Q: What does r²SCAN give for monoclinic VOF₃ (P2₁/c, monoclinic)?
A: The slope of the CB edge energy vs. temperature at room temperature in a fixed cell is -0.58 meV/K, the zero-point renormalization of the conduction band minimum at fixed lattice parameters is -508 meV and the conduction band edge shift at room temperature (fixed lattice) is -639 meV.